DFT results

formula & symmetry & theory & result \\
\hline
Ag$_2$BaBr$_9$Cs$_3$ & P$\bar{3}$m1 & r2SCAN+rVV10 & states at the Fermi level per eV per atom of its element (Ag 4d) 0.64; states at the Fermi level per eV per atom of its element (Ba 5d) 0.097; states at the Fermi level per eV per atom of its element (Br 4p) 0.34 \\
Ca$_{12}$SnZn$_6$ & Im$\bar{3}$ & r²SCAN & states at the Fermi level per eV per atom of its element (Ca 3d) 0.51; states at the Fermi level per eV per atom of its element (Zn 3d) 0.005; states at the Fermi level per eV per atom of its element (Sn 5s) 0.004; states at the Fermi level per eV per atom of its element (Sn 5p) 0.14 \\
Al$_3$Cu$_2$Ti & Cmmm & r²SCAN & states at the Fermi level per eV per atom of its element (Ti 3d) 1.51; states at the Fermi level per eV per atom of its element (Cu 3d) 0.14; states at the Fermi level per eV per atom of its element (Al 3p) 0.26 \\
Al$_8$CoRh$_2$ & Immm & r²SCAN & states at the Fermi level per eV per atom of its element (Co 3d) 0.65; states at the Fermi level per eV per atom of its element (Rh 4d) 0.19; states at the Fermi level per eV per atom of its element (Al 3p) 0.17 \\
GaLaPdPt & P$\bar{6}$m2 & r²SCAN & states at the Fermi level per eV per atom of its element (La 5d) 0.52; states at the Fermi level per eV per atom of its element (La 4f) 0.084; states at the Fermi level per eV per atom of its element (Pd 4d) 0.14; states at the Fermi level per eV per atom of its element (Pt 5d) 0.16; states at the Fermi level per eV per atom of its element (Ga 4s) 0.046; states at the Fermi level per eV per atom of its element (Ga 4p) 0.55 \\
CaPtAuGe2 & P4/nmm & r²SCAN & states at the Fermi level per eV per atom of its element (Ca 3d) 0.33; states at the Fermi level per eV per atom of its element (Pt 5d) 0.23; states at the Fermi level per eV per atom of its element (Au 5d) 0.14; states at the Fermi level per eV per atom of its element (Ge 4s) 0.053; states at the Fermi level per eV per atom of its element (Ge 4p) 0.46 \\
Ta3RhBe8 & P3m1 & r²SCAN & states at the Fermi level per eV per atom of its element (Ta 5d) 0.73; states at the Fermi level per eV per atom of its element (Rh 4d) 0.30 \\
Ca$_3$Co$_4$Sn$_{13}$ & Pm$\bar{3}$n & r²SCAN & states at the Fermi level per eV per atom of its element (Ca 3d) 0.27; states at the Fermi level per eV per atom of its element (Co 3d) 0.70; states at the Fermi level per eV per atom of its element (Sn 5s) 0.080; states at the Fermi level per eV per atom of its element (Sn 5p) 0.42 \\
CuSe$_2$ & P6$_3$/mmc & r²SCAN & states at the Fermi level per eV per atom of its element (Cu 3d) 0.35; states at the Fermi level per eV per atom of its element (Se 4p) 0.52 \\
AsNiPd & P4/nmm & r²SCAN & states at the Fermi level per eV per atom of its element (Ni 3d) 0.91; states at the Fermi level per eV per atom of its element (Pd 4d) 0.48; states at the Fermi level per eV per atom of its element (As 4s) 0.11; states at the Fermi level per eV per atom of its element (As 4p) 0.62 \\
Sr2AgBi & P4/mmm & r2SCAN+rVV10 & states at the Fermi level per eV per atom of its element (Sr 4d) 0.21; states at the Fermi level per eV per atom of its element (Ag 4d) 0.009; states at the Fermi level per eV per atom of its element (Bi 6s) 0.015; states at the Fermi level per eV per atom of its element (Bi 6p) 0.48 \\
Mo$_3$Nb$_2$V$_2$ & C2/m & r²SCAN & states at the Fermi level per eV per atom of its element (Nb 4d) 0.55; states at the Fermi level per eV per atom of its element (V 3d) 0.96; states at the Fermi level per eV per atom of its element (Mo 4d) 0.41 \\
AlB$_2$Fe$_5$W$_2$ & P4/mbm & r²SCAN & states at the Fermi level per eV per atom of its element (W 5d) 0.34; states at the Fermi level per eV per atom of its element (Fe 3d) 0.47; states at the Fermi level per eV per atom of its element (Al 3p) 0.045; states at the Fermi level per eV per atom of its element (B 2p) 0.065 \\
ZrTi5Co4 & P4/mmm & r²SCAN & states at the Fermi level per eV per atom of its element (Zr 4d) 0.69; states at the Fermi level per eV per atom of its element (Ti 3d) 0.83; states at the Fermi level per eV per atom of its element (Co 3d) 0.22 \\
LaSb & P4/mmm & r2SCAN+rVV10 & states at the Fermi level per eV per atom of its element (La 5d) 0.43; states at the Fermi level per eV per atom of its element (La 4f) 0.046; states at the Fermi level per eV per atom of its element (Sb 5s) 0.012; states at the Fermi level per eV per atom of its element (Sb 5p) 0.14 \\
ScNi4Ga8 & I4/mmm & r²SCAN & states at the Fermi level per eV per atom of its element (Sc 3d) 0.74; states at the Fermi level per eV per atom of its element (Ni 3d) 0.45; states at the Fermi level per eV per atom of its element (Ga 4s) 0.044; states at the Fermi level per eV per atom of its element (Ga 4p) 0.16 \\
IrNSnSr$_2$ & P4/mmm & r²SCAN & states at the Fermi level per eV per atom of its element (Sr 4d) 0.25; states at the Fermi level per eV per atom of its element (Ir 5d) 0.85; states at the Fermi level per eV per atom of its element (Sn 5s) 0.052; states at the Fermi level per eV per atom of its element (Sn 5p) 1.34; states at the Fermi level per eV per atom of its element (N 2p) 0.22 \\
BaBi$_4$Mg$_6$ & I4/mmm & r2SCAN+rVV10 & states at the Fermi level per eV per atom of its element (Ba 5d) 0.86; states at the Fermi level per eV per atom of its element (Bi 6s) 0.053; states at the Fermi level per eV per atom of its element (Bi 6p) 0.18 \\
CeCuIn & P-62m & r²SCAN & states at the Fermi level per eV per atom of its element (Ce 5d) 0.75; states at the Fermi level per eV per atom of its element (Ce 4f) 0.86; states at the Fermi level per eV per atom of its element (Cu 3d) 0.064; states at the Fermi level per eV per atom of its element (In 5s) 0.018; states at the Fermi level per eV per atom of its element (In 5p) 0.35 \\
MnPt$_3$Sn$_4$Sr$_2$ & P$\bar{4}$m2 & r²SCAN & states at the Fermi level per eV per atom of its element (Sr 4d) 0.35; states at the Fermi level per eV per atom of its element (Mn 3d) 0.43; states at the Fermi level per eV per atom of its element (Pt 5d) 0.26; states at the Fermi level per eV per atom of its element (Sn 5s) 0.038; states at the Fermi level per eV per atom of its element (Sn 5p) 0.43 \\
Ti12CoAl3 & P4/mmm & r²SCAN & states at the Fermi level per eV per atom of its element (Ti 3d) 1.11; states at the Fermi level per eV per atom of its element (Co 3d) 0.63; states at the Fermi level per eV per atom of its element (Al 3p) 0.16 \\
GePd$_5$ & C2/m & r²SCAN & states at the Fermi level per eV per atom of its element (Pd 4d) 0.42; states at the Fermi level per eV per atom of its element (Ge 4s) 0.11; states at the Fermi level per eV per atom of its element (Ge 4p) 0.31 \\
Co$_5$NiPt$_2$ & Pbam & r²SCAN & states at the Fermi level per eV per atom of its element (Co 3d) 0.95; states at the Fermi level per eV per atom of its element (Ni 3d) 0.72; states at the Fermi level per eV per atom of its element (Pt 5d) 0.28 \\
LaNiRhGaAs & P4/nmm & r²SCAN & states at the Fermi level per eV per atom of its element (As 4s) 0.034; states at the Fermi level per eV per atom of its element (As 4p) 0.52 \\
As$_2$Sr$_2$Zn & P$\bar{6}$m2 & r2SCAN+rVV10 & states at the Fermi level per eV per atom of its element (Sr 4d) 0.074; states at the Fermi level per eV per atom of its element (Zn 3d) 0.00; states at the Fermi level per eV per atom of its element (As 4s) 0.006; states at the Fermi level per eV per atom of its element (As 4p) 0.18 \\
HfMgPt$_2$ & P4/mmm & r²SCAN & states at the Fermi level per eV per atom of its element (Hf 5d) 0.62; states at the Fermi level per eV per atom of its element (Pt 5d) 0.26 \\
Bi$_2$Pd$_7$Se$_2$ & C2/m & r²SCAN & states at the Fermi level per eV per atom of its element (Pd 4d) 0.27; states at the Fermi level per eV per atom of its element (Bi 6s) 0.046; states at the Fermi level per eV per atom of its element (Bi 6p) 0.48; states at the Fermi level per eV per atom of its element (Se 4p) 0.36 \\
Sr6AgAu5 & Cmmm & r²SCAN & states at the Fermi level per eV per atom of its element (Sr 4d) 0.91; states at the Fermi level per eV per atom of its element (Ag 4d) 0.033; states at the Fermi level per eV per atom of its element (Au 5d) 0.052 \\
Br$_6$K$_2$Ni & Fm$\bar{3}$m & r2SCAN+U+rVV10 & states at the Fermi level per eV per atom of its element (Ni 3d) 0.18; states at the Fermi level per eV per atom of its element (Br 4p) 0.71 \\
RhIrGe2 & P21/m & r²SCAN & states at the Fermi level per eV per atom of its element (Rh 4d) 0.54; states at the Fermi level per eV per atom of its element (Ir 5d) 0.55; states at the Fermi level per eV per atom of its element (Ge 4s) 0.056; states at the Fermi level per eV per atom of its element (Ge 4p) 0.30 \\
CRh$_3$Zn & Pm$\bar{3}$m & r²SCAN & states at the Fermi level per eV per atom of its element (Rh 4d) 1.07; states at the Fermi level per eV per atom of its element (Zn 3d) 0.005; states at the Fermi level per eV per atom of its element (C 2p) 0.029 \\
La$_2$Ni$_3$Sn$_4$Zn & P$\bar{4}$m2 & r²SCAN & states at the Fermi level per eV per atom of its element (La 5d) 0.61; states at the Fermi level per eV per atom of its element (La 4f) 0.093; states at the Fermi level per eV per atom of its element (Ni 3d) 0.50; states at the Fermi level per eV per atom of its element (Zn 3d) 0.010; states at the Fermi level per eV per atom of its element (Sn 5s) 0.032; states at the Fermi level per eV per atom of its element (Sn 5p) 0.29 \\